## PtNiSi₂ in P2₁/m
HSE06 hybrid DFT results
conventional cell volume (Z = 2): 107.2 Å³
volume per atom: 13.41 Å³

## In₂GeSTe₂ in Fmm2
DFT (PBEsol) results
unit cell volume: 620.3 Å³
number of formula units Z: 4
volume per atom: 25.85 Å³

## NbSbO₄ in C2/c
r2SCAN meta-GGA results
conventional cell volume: 317.0 Å³
number of formula units Z: 4

## Mn₃Si in Pm3̄n
r2SCAN meta-GGA results
cell volume (8 atoms): 101.9 Å³